[LDA] Cs2TlRhCl6 (space group Fm-3m): unit cell volume = 1091 Å³, number of formula units Z = 4
[r²SCAN] CaGeLi2Se4 (space group I-42m, #121): volume of the conventional unit cell = 369.1 Å³, number of formula units Z = 2, volume per atom = 23.07 Å³
[r2SCANh] CrHf7N16Sr8 (space group C2/m, #12): unit-cell volume (64 atoms) = 896.0 Å³, volume per atom = 14.00 Å³
[r²SCAN] Au3Sn4U3 (space group I-43d, #220): unit cell volume (Z = 4) = 996.4 Å³
[PW91] PdTe2 (space group Pa-3): unit-cell volume (12 atoms) = 303.2 Å³
[HSE06] Al2GeN4Zn (space group Pmn2_1, #31): conventional cell volume = 173.8 Å³, number of atoms in the cell = 16
[r²SCAN] HgMg3Pt2 (space group P4/mmm, #123): volume of the unit cell = 102.7 Å³, number of formula units Z = 1
[PET-MAD-S 1.6 (machine-learned potential)] ScInF6 (space group Fm-3m): volume of the conventional unit cell (Z = 4) = 545.6 Å³
[optB88-vdW] LaNbO6Sr2 (space group Fm-3m, #225): conventional cell volume = 646.5 Å³, number of atoms in the cell = 40
[r²SCAN] AlCoFeTi (space group F-43m, #216): cell volume = 190.7 Å³, number of atoms in the cell = 16
[HSEsol] perovskite sodium magnesium trifluoride (space group Pnma, #62): cell volume (Z = 4) = 219.6 Å³
[GGA-PBE] MoSi8VW2 (space group P2/m, #10): unit-cell volume (Z = 1) = 161.5 Å³
[MACE-MPA-0 (machine-learned potential)] 4H-germanium: unit-cell volume = 188.0 Å³, number of atoms in the cell = 8, volume per atom = 23.50 Å³
[HSE12s] PtV (space group P4/mmm, #123): volume of the unit cell (2 atoms) = 27.53 Å³
[r²SCAN] Au4Cd3GaMg4 (space group P-43m, #215): volume of the conventional unit cell = 259.8 Å³, number of formula units Z = 1, volume per atom = 21.65 Å³
[r²SCAN] AsTi2 (space group Pnma, #62): volume of the conventional unit cell (Z = 4) = 191.2 Å³